[r2SCAN] TiSiO4 (space group F-43m), interstitial S: Eb of one added S atom = -1.87 eV, effective volume of one added sulfur atom = -52.0 Å3, net cell magnetic moment change ΔM for one added S atom = 0.00 Bohr magnetons